DFT results

With HSE, we obtain for Ba4Sc3O10 (I4/mmm, tetragonal) a calculated band gap of 0.00 eV.
With HSE, we obtain for Ni6Cu5Al (Immm) a calculated band gap of 0.00 eV.
With HISS+SOC, we obtain for Ta2V3W (R-3m, rhombohedral) (under biaxial strain of +2% in the (11-20) plane) a calculated band gap of 0.00 eV.
With HSE, we obtain for CsRbH2I4 (I422) a calculated band gap of 4.73 eV.
Calculations on samarium digermanate (Sm2Ge2O7) (C2/m, monoclinic) with HSE (remark: 4f levels left out) yield a calculated band gap of 5.73 eV.
Calculations on BeHf4Zr2Cl12 (P-1, triclinic) with r2SCANh yield a calculated band gap of 1.69 eV.
Calculations on Ga3AlP3As (Amm2, orthorhombic) with HSE yield a calculated band gap of 2.04 eV.
Calculations on PtMnTe4 (P2/m, monoclinic) with GGA-PBEsol (remark: not the ground state) yield a calculated band gap of 0.00 eV.
Calculations on Ra2ZnPoO6 (Fm-3m, cubic) with HSE yield a calculated band gap of 0.59 eV.
Calculations on TlCu2InS4 (I-4) with HSE yield a calculated band gap of 0.48 eV.
Calculations on NaTl2In3Br6 (C2/m) with HSE yield a calculated band gap of 2.43 eV.
With HISS+SOC, we obtain for C12H30I4N2 (C2/m, monoclinic) (pressure: 6 GPa) a calculated band gap of 2.79 eV.
Calculations on ordered Mg0.5Zn0.5S (Pna2_1, orthorhombic) with DD-r2SCANH with spin-orbit coupling yield a calculated band gap of 4.87 eV.
With HSE, we obtain for MgGa2SiP4 (I-42m, tetragonal) a calculated band gap of 2.20 eV.
Calculations on K2RuO2 (I4/mmm, tetragonal) with HSE06+D3 yield a calculated band gap of 0.75 eV.
Calculations on Ca2MgO3 (Immm) (at 1.5 GPa) with GGA-PBEsol yield a calculated band gap of 4.09 eV.